- Ta3W3B4 (space group Amm2): DFT-r2SCAN tantalum 5d density of states at the Fermi energy per eV per tantalum atom 0.39, tungsten 5d density of states at the Fermi energy per eV per tungsten atom 0.49, boron 2p density of states at the Fermi energy per eV per boron atom 0.094
- Y4Bi2AsTe (space group P2/m): r2SCAN+rVV10 tellurium 5p density of states at the Fermi energy per eV per tellurium atom 0.053
- LaZn11Ga (space group C2/m): DFT-r2SCAN lanthanum 5d density of states at the Fermi energy per eV per lanthanum atom 0.57, lanthanum 4f density of states at the Fermi energy per eV per lanthanum atom 0.11, zinc 3d density of states at the Fermi energy per eV per zinc atom 0.007, gallium 4s density of states at the Fermi energy per eV per gallium atom 0.059, gallium 4p density of states at the Fermi energy per eV per gallium atom 0.28
- SrPd4Ag2 (space group I4/mmm): DFT-r2SCAN strontium 4d density of states at the Fermi energy per eV per strontium atom 0.22, palladium 4d density of states at the Fermi energy per eV per palladium atom 0.25, silver 4d density of states at the Fermi energy per eV per silver atom 0.045